DFT results

With r2SCAN+rVV10, we obtain for SnMg2S4 (P2/m) (temperature: 300) a lattice thermal conductivity along c at 300 K by the Boltzmann equation in r2SCAN of 2.11 W/(m K).
With r2SCAN+rVV10, we obtain for Si3BC3P (R3m) (temperature: 300, grain: 20) a lattice thermal conductivity along c at 300 K by the Boltzmann equation in r2SCAN of 337.55 W/(m K).
With r2SCAN+rVV10, we obtain for InAsSe (Pbam) (temperature: 300) a lattice thermal conductivity along c at 300 K by the Boltzmann equation in r2SCAN of 10.81 W/(m K) and a rise in the lattice thermal conductivity in r2SCAN with dispersion forces at 300 K with one isotope of each element of 1.4 %.
Calculations on LiAlS2 (P-4m2) (temperature: 300) with r²SCAN yield a lattice thermal conductivity along c at 300 K by the Boltzmann equation in r2SCAN of 17.91 W/(m K).
Calculations on ThY2Ge4Si8O4 (R-3m) (temperature: 300) with r²SCAN yield a lattice thermal conductivity along c at 300 K by the Boltzmann equation in r2SCAN of 5.76 W/(m K).
Calculations on AlZnRb2As2I (I-4m2) (temperature: 300) with r²SCAN yield a lattice thermal conductivity along c at 300 K by the Boltzmann equation in r2SCAN of 0.61 W/(m K).
Calculations on WRh2O6 (P-31m) (temperature: 300) with r²SCAN yield a lattice thermal conductivity along c at 300 K by the Boltzmann equation in r2SCAN of 27.86 W/(m K).